DFT results

| Crystal | Space group | Case | Theory | Result |
|---|---|---|---|---|
| Zr2Pd2Cu2InGa | P-4m2 | - | r²SCAN | convex hull distance ΔE_hull 43 meV/atom; cohesion energy 4.61 eV per atom; DOS(EF) 0.35 per eV per atom; bare linear specific-heat coefficient γb 6.64 mJ/(mol K²); density 8.95 g/cm^3 |
| Sc6GaAl | No. 123 | - | r²SCAN | convex hull distance ΔE_hull 45 meV/atom; cohesion energy 4.13 eV per atom; DOS(EF) 0.71 per eV per atom; bare linear specific-heat coefficient γb 13.44 mJ/(mol K²); density 3.53 g/cm^3 |
| V5S4Se6 | P3m1 | -3.6% uniaxial strain along [1-100] | PBEsol+DMFT | Sommerfeld coefficient γ 42.63 mJ/(mol K²) |
| TiNi12Sn3 | No. 123 | - | r²SCAN | convex hull distance ΔE_hull 4 meV/atom; cohesion energy 4.61 eV per atom; DOS(EF) 0.45 per eV per atom; bare linear specific-heat coefficient γb 16.8 mJ/(mol K²); density 9.39 g/cm^3; energy of formation including the spin-orbit interaction -0.212 eV per atom |